Computed values

Crystal & Symmetry & Method & Result \\
\hline
ZrF4 (zirconium tetrafluoride) & P21/c & DFT-r2SCAN & average linear CTE at 100 K 3.1 ×10⁻⁶ K⁻¹; average linear CTE at 200 K 7.0 ×10⁻⁶ K⁻¹; average linear CTE at 300 K 8.8 ×10⁻⁶ K⁻¹; average linear CTE at 400 K 9.6 ×10⁻⁶ K⁻¹; average linear CTE at 500 K 10.0 ×10⁻⁶ K⁻¹; average linear CTE at 700 K 10.4 ×10⁻⁶ K⁻¹ \\
B2 FeCo & - & DFT-r2SCAN & average linear CTE at 1000 K 8.6 ×10⁻⁶ K⁻¹; average linear CTE at 1300 K 8.5 ×10⁻⁶ K⁻¹ \\